DFT-r2SCAN run on perovskite SrTaO2N finished: formation energy = -2.63 eV per atom
DFT-r2SCAN run on monoclinic Y4CoRu (space group C2/c, #15) finished: formation energy = -0.16 eV per atom
DFT-PBEsol run on tetragonal CsCdAs (space group P4/nmm, #129) finished: formation energy = -0.42 eV per atom
DFT-r2SCAN run on Pd6In3Ga (space group P21/m) finished: formation energy = -0.56 eV per atom
DFT-r2SCAN run on tetragonal MgCoSb (space group P4/nmm, #129) finished: formation energy = -0.21 eV per atom
DFT-r2SCAN run on monoclinic Tl2Cu3RuF12 (space group C2/m, #12) finished: formation energy = -1.93 eV per atom
DFT-HSE06 run on tetragonal TaMoN (space group P4/nmm, #129) (remark: doubtful: it includes the strain energy of another functional's geometry) finished: formation energy = -0.88 eV per atom
r2SCAN+rVV10 run on tetragonal V3Ni2 (space group I4/mmm, #139) finished: formation energy = -0.16 eV per atom